[r2SCAN+rVV10] Sr2CdAs2 (Cmc21), (010) surface, ending in Sr over As and Cd: outer atoms move out from slab middle (Sr) = -0.29 Å